Simulation summary

| compound | theory | remark | index of refraction at 633 nm |
|---|---|---|---|
| 43.9Ga₂O₃–41.7SnO₂–14.4HfO₂ glass (mol%) | r2SCAN with HSE06's shift | a learned potential made the glass | 1.980 |
| 46Ga₂O₃–54ZnO glass (mol%) | r2SCAN with HSE06's shift | a learned potential made the glass | 1.914 |